Q: What does r2SCAN+rVV10 give for ordered ScBr0.5Cl1.5 (C2/m, monoclinic)?
A: The calculated monolayer band gap is 0.38 eV and the calculated monolayer minimum same-spin direct bandgap is 0.41 eV.